Calculations on 4H-stannic selenide with BEEF-vdW yield a unit cell volume (6 atoms) of 178.3 Å³.
Calculations on NbTaLi2O6 [R-3] with MACE-MPA-0 (machine-learned potential) yield a unit cell volume (hexagonal axes) of 330.7 Å³ and a number of atoms in the cell of 30.